Computed values

YHBrI (space group No. 186), at a pressure of 3 GPa / HSE06+D3 / change in volume: -10.37 %